First-principles data

With r²SCAN+rVV10 shifted to the HSE06 gap, we obtain for Ba6N3I2Cl [P-3m1] a refractive index at 589 nm (across c) of 2.45 and a refractive index at 589 nm (along c) of 2.47.
With DFT (PBEsol), we obtain for Al3CoNb3Ge2 [No. 189] a lowest optical phonon at the zone centre (negative if imaginary) of 132.0 cm⁻¹, a resistivity from phonons at 300 K (in the basal plane) of 70.57 μΩ cm, a resistivity from phonons at 300 K (along c) of 37.82 μΩ cm, an electron-phonon coupling constant λ of 0.239 and an electrons' mean free path at 300 K of 6.799 nm.
Calculations on Mg2Gd2CaSi3O12 [No. 142] with PBEsol, at the ground state's structure yield an estimated depth of Ce³⁺'s 5d level below the conduction band of 0.55 eV.
Calculations on RhSr3NaO6 [No. 167] with hybrid DFT (HSE06) yield a theoretical least direct gap of 1.26 eV.
Calculations on AlCuSiSe4 [No. 82] with AM05 yield an energy of formation of -0.52 eV per atom.
Calculations on La8PdZn2 [C2/m] with DFT (r2SCAN) yield an energy of formation of -0.26 eV per atom.
Calculations on PaThO4 [No. 166] with hybrid DFT (HSE06) yield a theoretical least direct gap of 1.57 eV.
Calculations on ordered ZnSe0.8Te0.2 [No. 119] (+2% (100) biaxial strain) with Stillinger-Weber (force field) yield a volume of 24.6 Å³ per atom.
With DFT (r2SCAN), we obtain for RuNi2Ca4C5 [No. 5] a bulk modulus of 86 GPa.
With DFT (r2SCAN), we obtain for SrAg2ZnSn [Imm2] a colour CIELAB (L*) of 86, a colour CIELAB (a*) of -5, a colour CIELAB (b*) of 4 and a colour CIELAB (C*) of 6.
With DFT (r2SCAN), we obtain for YZrLi2 [Fm-3m] an electrons' mean free path at 300 K of 2.373 nm.
With DFT (r2SCAN), we obtain for platinum monogermanide [No. 194] a mean Bader basin volume (Pt) of 19.9 Å³ and a mean Bader basin volume (Ge) of 14.4 Å³.
Calculations on C10H22Cl4Se2Sn [No. 15] with r²SCAN+rVV10 yield a field gradient Vzz (Sn) of -1.49 ×10²¹ V/m², a field gradient's asymmetry (Sn) of 0.97, a field gradient Vzz (Se) of -29.4 ×10²¹ V/m² and a field gradient's asymmetry (Se) of 0.84.
Calculations on an interstitial Ni atom (Ni_i) in ordered InSb0.25As0.75 [No. 215] with the study of a defect (r²SCAN+rVV10, against HSE06's band edges) yield a defect's formation energy in mid-gap, under the growth that favours it of 1.58 eV and an interstitial's formation energy in mid-gap, from its element of 1.26 eV.
Calculations on SnHf2O6 [No. 12] with r²SCAN+U (on a learned potential's structures, which DFT didn't relax again where its forces were small, with any size correction from that potential's own relaxations) (remark: here with no correction for the supercell's size) yield a migration barrier for O by vacancies in all three directions of 1.46 eV.
With G0W0+BSE, we obtain for C8H2Cl4O4 [No. 12] (P = 4.5 GPa) a binding energy of the lowest direct exciton of 1.371 eV, an energy of the lowest bright exciton of 4.060 eV and a refractive index at 589 nm with excitons of 1.952.
Calculations on CaCu2O4 [I41/amd] with r²SCAN+SOC yield a valence spin splitting of 0.00 meV, a valence spin splitting coefficient α of 0.00 eV Å, a conduction spin splitting of 0.00 meV and a conduction spin splitting coefficient α of 0.00 eV Å.
With DFT (r2SCAN), we obtain for Al6Ag5 [No. 8] (remark: metallic, and in good metals electrons carry most of the heat) a bulk over shear modulus of 3.32, a longitudinal sound speed of 4.66 km/s, a transverse sound speed of 2.16 km/s, a mean sound speed of 2.43 km/s, a Debye temperature of 285 K and a minimum lattice thermal conductivity of 0.77 W/(m K).
With hybrid DFT (HSE06), we obtain for potassium chromium trifluoride [No. 12] an electronic permittivity of 2.27, a refractive index of 1.51, a birefringence of 0.044, a reflectance below the gap of 0.041 and an electronic polarisability of 5.16 Å³ per formula unit.
Calculations on MnPbNa2Cl6 [No. 146] with r²SCAN+U+rVV10 yield a field gradient Vzz (Pb) of 3.25 ×10²¹ V/m², a field gradient's asymmetry (Pb) of 0.01, a field gradient Vzz (Mn) of 0.152 ×10²¹ V/m², a field gradient's asymmetry (Mn) of 0.00, a quadrupole coupling size (Mn) of 1.21 MHz and a highest NQR line (Mn) of 0.363 MHz.
Calculations on Sn2Se3 [P-3m1] with the bands' velocities (r²SCAN, with PBEsol's spin-orbit correction) yield a plasma energy in r2SCAN of 2.54 eV.
With DFT (r2SCAN), we obtain for Sn3Rh9Y3As2 [No. 189] a colour CIELAB (L*) of 76, a colour CIELAB (a*) of 2, a colour CIELAB (b*) of 2 and a colour CIELAB (C*) of 2.
Calculations on BaMnS2 [Cmcm] (at 300 K) with r²SCAN+rVV10 yield a frequency below which heat is carried (50%) of 54 cm-1 and a frequency below which heat is carried (90%) of 177 cm-1.
Calculations on Tb-site Hf (Hf_Tb) in tetragonal terbium orthophosphate with r²SCAN with HSE06 band edges yield an emission width at 300 K (hole capture at charge 0) of 0.70 eV.
Calculations on CuLaTe2 [No. 10] with r²SCAN+rVV10 yield a volume of 30.3 Å³ per atom.
Calculations on In-site Sn neighboring O-site C (Sn_In–C_O) in bixbyite indium sesquioxide with DFT (r2SCAN) yield a metastable transition level above valence band (+4/+3) of 1.27 eV, a metastable transition level above valence band (+3/+2) of 1.02 eV, a metastable transition level above valence band (+2/+1) of 1.64 eV and a metastable transition level above valence band (+1/0) of 1.38 eV.
Calculations on Al14Ti [No. 136] with DFT (r2SCAN) yield an energy of formation of -0.01 eV per atom.
With hybrid DFT (HSE06), we obtain for Zn6CoSr [No. 123] a theoretical band gap of 0.00 eV.
With DFT (r2SCAN), we obtain for InNi4Sr2Ge3 [No. 115] a colour CIELAB (L*) of 79, a colour CIELAB (a*) of 2, a colour CIELAB (b*) of 13 and a colour CIELAB (C*) of 13.
With DFT (r2SCAN), we obtain for Si→Bi substitution at the NiSi(001)/Si(001) junction interface (at a coverage of 1.12 × 10¹⁴ atoms cm⁻²) (remark: the contact is strongly strained; a lone dopant may differ; an idealized interface; this method failed its lab check) an energy relative to the main interface site (in place of Si, in the interior of Si) of 1.43 eV, an energy relative to the main interface site (in place of Si, in the seventh atomic layer of Si) of 1.19 eV, an energy relative to the main interface site (in place of Si, in the third atomic layer of Si) of 0.52 eV, an energy relative to the main interface site (in place of Si, in the second atomic layer of Si) of 0.07 eV, an energy relative to the main interface site (in place of Si, in the first atomic layer of Si) of 0.00 eV and an energy relative to the main interface site (in place of Si, in the second atomic layer of NiSi) of 0.07 eV.
Calculations on PbCsI2F [No. 123] with r²SCAN+rVV10 yield a hole mass (in the ab plane) of 0.16 m_e and a hole mass (along c) of 0.48 m_e.
With r²SCAN+rVV10, we obtain for Ga4GeSb2Se [No. 121] an elastic constant (C11) of 89.4 GPa, an elastic constant (C12) of 42.6 GPa, an elastic constant (C13) of 41.1 GPa, an elastic constant (C33) of 90.8 GPa, an elastic constant (C44) of 43.6 GPa and an elastic constant (C66) of 45.2 GPa.